Simulation summary

compound, space group, functional, result
magnesium chromium hafnium nitride (MgCrHf2N4), I-4m2, DFT (PBEsol), rise of pressure for each kelvin at fixed volume and 300 K by PBEsol 5.12 MPa/K
potassium barium bismuth oxide (KBa2BiO), P4/mmm, DFT (PBEsol), rise of pressure for each kelvin at fixed volume and 300 K by PBEsol 2.85 MPa/K; adiabatic warming under pressure at 300 K by PBEsol 16.9 K/GPa
radium zirconium oxide (RaZrO3), Pm-3m, DFT (PBEsol), rise of pressure for each kelvin at fixed volume and 300 K by PBEsol 3.36 MPa/K; absolute value of the change of pressure for each kelvin at fixed volume and 300 K by PBEsol 3.36 MPa/K
strontium palladium platinum phosphide (Sr2PdPtP2), Imm2, DFT (PBEsol), rise of pressure for each kelvin at fixed volume and 300 K by PBEsol 3.09 MPa/K